Computed values

r²SCAN predicts that Ba3GaSn3 (space group C2/m) has a maximum ρλ over the transport axes of 206 ×10⁻¹⁶ Ω m².
r2SCAN+rVV10 gives BaCsSbSe₄ (space group P2₁/m) a formation energy relative to the convex hull of 5 meV/atom, a cohesive energy of 3.57 eV/atom, a ρ_calc of 4.65 g/cm3 and a formation energy E_f calculated with spin–orbit coupling (SOC) of -1.200 eV/atom.
r2SCAN+U+rVV10 gives La2MgNiO6 (space group R-3) a bulk modulus of 174 GPa.
r²SCAN predicts that Sc₃InO₆ (space group Cm) has a conduction-band effective mass of 0.70 m_e.
HSE gives Mg-site Fe (Fe_Mg) in MgSiAsP (space group Cc) a charge-state transition level (+1/0) referenced to the VBM of 0.05 eV and a charge-state transition level (+1/0) under the CBM of 1.81 eV.
r²SCAN gives Ca5MgGa2 (space group I4/mcm) an average volume per atom of 31.7 Å³ per atom.
r2SCAN+rVV10 predicts that ThNI (thorium nitride iodide) (space group P4/nmm) (for T = 300 K) has a cubic anharmonic force as a percentage of the harmonic force at classical thermal displacements of 12, a four-phonon share of heat-carrying phonon scattering in per cent of 13 and a wave-like tunneling share of κL in percent of 1.
PET-OMat-S (machine-learned potential) predicts that BiCa₄Te₂I (space group I4/mmm) has a bulk modulus of 29 GPa.
r²SCAN gives Al₇Th₆CsGe₂Si₉ (space group P6̄m2) a surface energy γ of the lowest-energy face in its most stable termination of 0.36 J/m^2 and a Φ (lowest-energy face, lowest-energy termination) of 1.19 eV.
r2SCAN+rVV10 predicts that Hg₃Nb₂SO₄F₁₀ (space group Fdd2) has an effective mass of electrons along the crystallographic a axis of 2.8 m_e, an effective mass of electrons along the crystallographic b axis of 3.0 m_e and an effective electron mass in the c direction of 14 m_e.
r2SCAN+rVV10 gives rhombohedral Sb₂Te₃(0001) on top of anosovite-type Ta₃N₅(001) a work of interfacial separation of 0.599 J/m^2, a shortest distance across the interface of 2.95 Å and an interface dipole of -0.309 eV.
r2SCAN with HSE06 band edges gives O-site N (N_O) in MoTmO₄F (space group C2/m) (Wyckoff 8j, (x, y, z) = (0.21, 0.31, 0.16), defect E_f minimized over growth conditions) an E_f(q = +3, EF = E_VBM) of 1.16 eV, an E_f(q = +2, EF = E_VBM) of 0.78 eV, an E_f(q = +1, EF = E_VBM) of 1.82 eV, an E_f(q = 0, EF = E_VBM) of 3.63 eV and an E_f(q = -1, EF = E_VBM) of 6.12 eV.
r2SCAN+U gives Mn₅Sr₅O₁₃ (space group P4/m) a computed lowest direct bandgap of 1.13 eV.
r²SCAN gives LuGeO₃Cl (space group C2/m) an average volume per atom of 13.9 Å³ per atom.
HSE06 with spin–orbit coupling gives electrons in AsP3 (space group Cm) an absolute Seebeck coefficient S(T = 600 K) at doping level N = 1e+18 cm⁻³ of -512 μV/K, an absolute Seebeck coefficient S(T = 600 K) at doping level N = 1e+19 cm⁻³ of -403 μV/K, an absolute Seebeck coefficient S(T = 600 K) at doping level N = 1e+20 cm⁻³ of -218 μV/K and an absolute Seebeck coefficient S(T = 600 K) at doping level N = 1e+21 cm⁻³ of -78 μV/K.
r²SCAN gives Ag5ZnIn (space group P4/mmm) an imaginary part of the interband dielectric function at 3 eV of 5.5 and an imaginary part of the interband dielectric function at 5 eV of 3.6.
r2SCAN with spin–orbit coupling gives Zr3N4 (space group Pnma) a Seebeck coefficient α at 900 K without doping of 133 μV/K.
r2SCAN+rVV10 gives Ru(0001) on In2O3(01−12) (corundum structure) (remark: this method failed a lab check: a work of adhesion's change between two substrates) a work of separation (WoS) of 2.29 J/m^2, a metal–substrate work of adhesion Wa (not exceeding 2σ_metal) of 2.29 J/m^2 and a θc of 107 degrees.
r²SCAN gives Au₂PdHf (space group Pmmn) a Fermi-level density of states of 0.39 per eV per atom.
PBEsol+DMFT predicts that LuNiO3 (space group Pnma) (+6.75% shear strain between [010] and [100]) has a long-time d-shell moment in the paramagnet (maximum over sites) of 0.724 Bohr magnetons, a largest instantaneous d-shell moment m_inst of 1.406 Bohr magnetons and a quasiparticle mass enhancement factor m*/mb of 3.000.
r2SCAN+D3(BJ) predicts that HfIn₂ZnO₆ (space group R3) has a low-frequency dielectric constant of 15.9.
GGA-PBEsol predicts that AgV₃ (space group Cmmm) (constrained to the V₃Zn lattice) has a computed bandgap energy of 0.00 eV.
r²SCAN gives TiNbSb (space group I4/mmm) (remark: metallic, and in good metals electrons carry most of the heat) a Pugh's ductility index (B/G) of 2.82, a speed of longitudinal sound waves of 4.71 km/s, a speed of sound (transverse waves) of 2.31 km/s, a vm of 2.59 km/s, a Debye temperature θD of 286 K and a minimal lattice thermal conductivity (k_min) of 0.71 W/(m·K).
r2SCAN+U predicts that Mn₃Na₂Cl₈ (space group C2/m) has an effective electron mass in the c direction of 1.9 m_e.
r²SCAN gives MgRuIrSb (space group F-43m) a modulus of rigidity (G) of 92.8 GPa, a Young's modulus (Y) of 239 GPa, a Poisson's ratio of 0.29, a ρ_calc of 11.8 g/cm3, an inverse volume compressibility of 187 GPa and a universal elastic anisotropy index of 0.02.
GGA-PBEsol gives Mn₃AsTe₄ (space group I4̄2m) (remark: not the ground state) a minimum optical phonon frequency ω_min at the Γ point (imaginary modes negative) of -46.14 cm^-1.
r²SCAN predicts that RuAcSr₂O₆ (space group P2₁/c) has an average volume per atom of 15.2 Å³ per atom.
r2SCAN+rVV10 gives CrAgTe₂ (space group R3m) (for T = 300 K) a cubic anharmonic force as a percentage of the harmonic force at classical thermal displacements of 22, a four-phonon share of heat-carrying phonon scattering in per cent of 28 and a wave-like tunneling share of κL in percent of 7.
r²SCAN gives α′-gallium(III) sulfide (space group Cc) (for T = 300 K) a cubic anharmonic force as a percentage of the harmonic force at classical thermal displacements of 17, a four-phonon share of heat-carrying phonon scattering in per cent of 8 and a wave-like tunneling share of κL in percent of 1.
r2SCAN+rVV10 predicts that monolayer WSSe (S side down) on ZrC(100) has a work of adhesion W_adh for rigid separation of 0.557 J/m^2, a monolayer–substrate separation of 3.043 Å, a WF of the contact of 4.019 eV and an E_vac(with sheet) − E_vac(without sheet) of -0.487 eV.
r²SCAN predicts that AlNiCoV (space group F4̄3m) has an imaginary part of the interband dielectric function at 3 eV of 22 and an imaginary part of the interband dielectric function at 5 eV of 5.8.
r²SCAN gives Co₂Mg₃Sc₂ (space group Cmmm) an E_f of -0.12 eV/atom.